TeSe2 in C2 was studied in r2SCAN and r2SCAN+rVV10 (remark: signs depend on the cell's orientation), where its linear electrooptic coefficient r22 (electronic only) equals -8.86 pm/V, its linear electrooptic coefficient r61 (electronic only) equals 6.79 pm/V, its linear electrooptic coefficient r12 (electronic only) equals 6.22 pm/V, its linear electrooptic coefficient r63 (electronic only) equals 1.79 pm/V, its linear electrooptic coefficient r32 (electronic only) equals -0.50 pm/V and its linear electrooptic coefficient r43 (electronic only) equals -0.70 pm/V.